Cs4As2O5 (Cm, No. 8) by r2SCAN+rVV10 → average Bader volume per Cs atom 34.8 Å³, average Bader volume per As atom 22.6 Å³, average Bader volume per O atom 16.9 Å³
intermetallic MnPdCu4 (C2/m, No. 12) by DFT (r2SCAN) → average Bader volume per Mn atom 11.1 Å³, average Bader volume per Pd atom 16.2 Å³, average Bader volume per Cu atom 12.1 Å³
strontium tin selenide SrSn5Se6 (C2/m, No. 12) by r2SCAN+rVV10 → average Bader volume per Sr atom 19.1 Å³, average Bader volume per Sn atom 24.0 Å³, average Bader volume per Se atom 32.1 Å³
intermetallic RbMg4Tl5 (P4/mmm, No. 123) by DFT (r2SCAN) → average Bader volume per Rb atom 28.2 Å³, average Bader volume per Mg atom 9.2 Å³, average Bader volume per Tl atom 40.4 Å³
yttrium beryllium arsenide YBe3As3 (R-3, No. 148) by DFT (r2SCAN) → average Bader volume per Y atom 15.1 Å³, average Bader volume per Be atom 2.7 Å³, average Bader volume per As atom 34.1 Å³
Na2TaPN4 (I-4, No. 82) by DFT (r2SCAN) → average Bader volume per Na atom 9.2 Å³, average Bader volume per Ta atom 12.3 Å³, average Bader volume per P atom 3.6 Å³, average Bader volume per N atom 18.4 Å³
Zr5Sn3N (P63/mcm) by DFT (r2SCAN) → average Bader volume per Zr atom 15.8 Å³, average Bader volume per Sn atom 28.9 Å³, average Bader volume per N atom 12.9 Å³
Sr2IrPtSn4 (Amm2) by DFT (r2SCAN) → average Bader volume per Sr atom 19.6 Å³, average Bader volume per Ir atom 26.6 Å³, average Bader volume per Pt atom 26.8 Å³, average Bader volume per Sn atom 26.4 Å³
TaAsPCl13 (Cmc21) by r2SCAN+rVV10 → average Bader volume per Ta atom 10.7 Å³, average Bader volume per As atom 18.3 Å³, average Bader volume per P atom 5.8 Å³, average Bader volume per Cl atom 30.8 Å³
vanadium sulfide V3S5 (P-1, No. 2) by DFT (r2SCAN) → average Bader volume per V atom 9.3 Å³, average Bader volume per S atom 22.8 Å³
K3Ag2Br7 (I4/mmm) by r2SCAN+rVV10 → average Bader volume per K atom 23.5 Å³, average Bader volume per Ag atom 16.5 Å³, average Bader volume per Br atom 37.7 Å³
manganese aluminum germanide MnAlGe (Pnma, No. 62) by DFT (r2SCAN) → average Bader volume per Mn atom 13.6 Å³, average Bader volume per Al atom 10.5 Å³, average Bader volume per Ge atom 19.3 Å³
AgB3O5 (Pna21, No. 33) by DFT (r2SCAN) → average Bader volume per Ag atom 18.1 Å³, average Bader volume per B atom 1.4 Å³, average Bader volume per O atom 14.0 Å³
intermetallic TaMn2Pd9 (P4/mmm, No. 123) by DFT (r2SCAN) → average Bader volume per Ta atom 12.6 Å³, average Bader volume per Mn atom 11.1 Å³, average Bader volume per Pd atom 16.1 Å³
ScAg2In (Fm-3m) by DFT (r2SCAN) → average Bader volume per Sc atom 11.8 Å³, average Bader volume per Ag atom 21.9 Å³, average Bader volume per In atom 20.9 Å³
TlCu3Te3 (R-3) by r2SCAN+rVV10 → average Bader volume per Tl atom 30.4 Å³, average Bader volume per Cu atom 14.7 Å³, average Bader volume per Te atom 34.6 Å³
CsPbPO4 (Pnma, No. 62) by DFT (r2SCAN) → average Bader volume per Cs atom 34.7 Å³, average Bader volume per Pb atom 23.7 Å³, average Bader volume per P atom 2.9 Å³, average Bader volume per O atom 16.7 Å³
strontium niobium ruthenium arsenide SrNbRuAs2 (I-4m2, No. 119) by DFT (r2SCAN) → average Bader volume per Sr atom 19.4 Å³, average Bader volume per Nb atom 14.8 Å³, average Bader volume per Ru atom 20.2 Å³, average Bader volume per As atom 25.9 Å³
CrCoRh4Ga2 (P4/mmm) by DFT (r2SCAN) → average Bader volume per Cr atom 9.5 Å³, average Bader volume per Co atom 10.4 Å³, average Bader volume per Rh atom 16.2 Å³, average Bader volume per Ga atom 10.9 Å³
lanthanum yttrium antimonide La2YSb3 (C2/m, No. 12) by r2SCAN+rVV10 → average Bader volume per La atom 24.1 Å³, average Bader volume per Y atom 17.5 Å³, average Bader volume per Sb atom 44.2 Å³
Bi2CrSe4 (C2/m) by r2SCAN+rVV10 → average Bader volume per Bi atom 24.4 Å³, average Bader volume per Cr atom 12.4 Å³, average Bader volume per Se atom 29.9 Å³
AgZn6Al5 (C2/m) by DFT (r2SCAN) → average Bader volume per Ag atom 19.9 Å³, average Bader volume per Zn atom 16.1 Å³, average Bader volume per Al atom 13.6 Å³
titanium chromium gallium carbide TiCrGaC (P63mc, No. 186) by DFT (r2SCAN) → average Bader volume per Ti atom 9.4 Å³, average Bader volume per Cr atom 10.0 Å³, average Bader volume per Ga atom 19.2 Å³, average Bader volume per C atom 11.2 Å³
molybdenum manganese boride MoMn2B4 (Immm, No. 71) by DFT (r2SCAN) → average Bader volume per Mo atom 11.1 Å³, average Bader volume per Mn atom 9.1 Å³, average Bader volume per B atom 7.6 Å³
copper aluminum sulfide Cu2AlS3 (Cc, No. 9) by DFT (r2SCAN) → average Bader volume per Cu atom 13.2 Å³, average Bader volume per Al atom 5.3 Å³, average Bader volume per S atom 25.6 Å³
rubidium cobalt bromide Rb2CoBr4 (Pnma, No. 62) by r2SCAN+U+rVV10 → average Bader volume per Rb atom 29.5 Å³, average Bader volume per Co atom 13.7 Å³, average Bader volume per Br atom 41.3 Å³
strontium lead selenide SrPbSe2 (P4/mmm, No. 123) by r2SCAN+rVV10 → average Bader volume per Sr atom 19.3 Å³, average Bader volume per Pb atom 26.2 Å³, average Bader volume per Se atom 36.6 Å³
YMgPdGa (F-43m) by DFT (r2SCAN) → average Bader volume per Y atom 15.3 Å³, average Bader volume per Mg atom 6.5 Å³, average Bader volume per Pd atom 29.0 Å³, average Bader volume per Ga atom 27.2 Å³
antiperovskite Lu3InN (Pm-3m) by DFT (r2SCAN) → average Bader volume per Lu atom 16.3 Å³, average Bader volume per In atom 37.8 Å³, average Bader volume per N atom 14.3 Å³
intermetallic Hf2RuAu3 (P4mm, No. 99) by DFT (r2SCAN) → average Bader volume per Hf atom 12.8 Å³, average Bader volume per Ru atom 19.0 Å³, average Bader volume per Au atom 20.7 Å³
intermetallic Ag3Zn2 (Immm, No. 71) by DFT (r2SCAN) → average Bader volume per Ag atom 17.6 Å³, average Bader volume per Zn atom 13.3 Å³
Te (R-3) by r2SCAN+rVV10 → average Bader volume per Te atom 34.6 Å³